Simulation summary

AFQMC gives zinc-blende gallium mononitride in F-43m a conventional cell volume (8 atoms) of 91.37 Å³. PBEsol gives ZnLi in Pm-3m a volume of the conventional unit cell (Z = 1) of 28.18 Å³. r2SCAN gives Sr2ScO3Cl in P4/nmm a cell volume V (Z = 2) of 235.1 Å³. LDA gives BaInAu2Zn in I-4m2 a volume of the conventional unit cell of 227.8 Å³ and a number of atoms in the cell of 10. r2SCAN predicts that Na2O2 (disodium peroxide) in P-62m has a cell volume V (Z = 3) of 145.6 Å³. r²SCAN+SOC predicts that Hf3Ga2 in P4/mbm has a volume of the unit cell of 190.7 Å³ and a number of formula units Z of 2. r²SCAN+rVV10 gives K2CaInSb2 in Ibam a conventional cell volume of 860.9 Å³, a number of formula units Z of 4 and a volume per atom of 35.87 Å³. PBE predicts that TiTaFe6 in P6_3/mmc has a cell volume V of 203.0 Å³ and a number of atoms in the cell of 16. HSE12 predicts that RbSnAs in R3m has a unit cell volume (hexagonal axes) of 302.2 Å³ and a number of atoms in the cell of 9. PBE+D3(BJ) gives WMoTe4 in Cm a volume of the conventional unit cell (12 atoms) of 290.2 Å³. r²SCAN+U gives PaU4O10 in I4/m a cell volume V of 411.3 Å³ and a number of formula units Z of 2. PBE predicts that TiW4C5 in R-3m has a cell volume (hexagonal axes, Z = 3) of 310.2 Å³. PBEsol predicts that Ca2Ni in Pnma has a volume of the conventional unit cell of 332.5 Å³ and a number of atoms in the cell of 12. PBE gives CdHgTe2 in R3m a unit cell volume (hexagonal axes) of 438.8 Å³ and a number of atoms in the cell of 12. LDA gives rock-salt VN in Fm-3m a unit cell volume of 66.80 Å³ and a number of atoms in the cell of 8. r²SCAN+U predicts that NiCr2SiO6 in P-1 has a conventional cell volume (20 atoms) of 199.4 Å³ and a volume per atom of 9.970 Å³. r2SCAN gives SrCaSnSiO4I2 in P-1 a cell volume V (20 atoms) of 466.8 Å³ and a volume per atom of 23.34 Å³. r2SCAN gives Cs3Rb2CuSb2 in R-3m a unit cell volume (hexagonal axes) of 1017 Å³ and a number of atoms in the cell of 24. vdW-DF-C09 predicts that ZrSnSe4 in P2/m has a volume of the conventional unit cell (6 atoms) of 153.3 Å³. r2SCAN gives ScCoGe in P-62m a cell volume (Z = 3) of 140.5 Å³. HSE06 predicts that Cs2LiSb in F-43m has a conventional cell volume (16 atoms) of 622.3 Å³ and a volume per atom of 38.90 Å³. PET-OMAD-S (machine-learned potential) gives HgSnNAs in P3m1 a volume of the conventional unit cell (Z = 1) of 88.45 Å³ and a volume per atom of 22.11 Å³. LDA predicts that PdNiIn2 in Fm-3m has a cell volume of 250.8 Å³ and a number of atoms in the cell of 16. r2SCAN predicts that LaGeNO2 in Imma has a volume of the conventional unit cell of 231.6 Å³, a number of formula units Z of 4 and a volume per atom of 11.58 Å³.